Simulation summary

1. AgIrI4 (C2/m): r²SCAN+rVV10 volume 30.9 Å³/atom
2. TiFeNiAl (F4̄3m, no. 216), +1.5% (001) biaxial strain: PBEsol+SOC magnetic moment 0.09 μB/atom
3. CoZrBr6 (C2/c): r²SCAN+U+rVV10 volume 29.0 Å³/atom
4. V₄AuInC₂ (P6̄m2, no. 187): r2SCAN reflectance (450 nm) 54 %, reflectance (550 nm) 56 %, reflectance (633 nm) 60 %, reflectance (650 nm) 60 %
5. LTO La₂NiO₄: r²SCAN+U formation energy -3.04 eV/atom
6. C₁₄H₁₄Br₄O₅ (P1̄, no. 2): r²SCAN+rVV10 electron density of states mass 9.9 m_e, effective density of conduction states at 300 K 7.8e+20 per cm³, distance to the next conduction band 0.00 eV, hole mass 10 m_e, hole density of states mass 7.8 m_e, effective density of valence states at 300 K 5.5e+20 per cm³
7. MnGe₂I₆ (P3̄1m, no. 162): r²SCAN+U+rVV10 barrier to sliding 1.16 meV/Å²
8. MgTeO₄ (P2/c, no. 13), carbon atom occupying an oxygen lattice site, 4g site at (0.28, 0.4, 0.07): r²SCAN with HSE06 band edges zero phonon line (hole capture at charge 0) 2.33 eV, relaxation energy (hole capture at charge 0) 0.89 eV, mean phonon energy (hole capture at charge 0) 56 meV, lower bound on the Huang Rhys factor (hole capture at charge 0) 15.8, classical barrier to nonradiative capture (hole capture at charge 0) 0.59 eV, emission peak if radiative (hole capture at charge 0) 1.45 eV